Calculated properties

We ran PBEsol on Al<sub>2</sub>Te<sub>3</sub> [R-3c] and found that its conventional cell volume (hexagonal axes) is 792.0 Å³ and its number of atoms in the cell is 30.

We ran PBEsol on Co<sub>3</sub>Sn<sub>2</sub>Se<sub>2</sub> [R-3m] and found that its volume of the conventional unit cell (hexagonal axes, 21 atoms) is 336.4 Å³.